Calculated properties

Task: estimate the Boltzmann equation in r²SCAN+U result for monoclinic lanthanum vanadate (LaVO4) (P21/c) (temperature: 300).
Answer: mean lattice thermal conductivity in r2SCAN+U at 300 K 2.20 W/(m K), lattice thermal conductivity in its worst direction at 300 K by the Boltzmann equation in r2SCAN+U 1.93 W/(m K), ratio of the best direction's lattice thermal conductivity to the worst's at 300 K by the Boltzmann equation in r2SCAN+U 1.32, mean width of the phonons, as a share of their frequency, in r2SCAN+U at 300 K 3.1 % and share of the lattice thermal conductivity that is tunnelling between modes at 300 K by the Boltzmann equation in r2SCAN+U 19.46 %